Formula & Symmetry & Theory & Result \\
\hline
Ag$_2$HgSiTe$_4$ & #121 & r²SCAN+rVV10 & volume of the conventional unit cell (Z = 2) 496.0 Å³; volume per atom 31.00 Å³ \\
Mn$_2$PtNi$_9$ & #123 & MACE-MPA-0 (machine-learned potential) & unit cell volume (Z = 1) 140.4 Å³; volume per atom 11.70 Å³ \\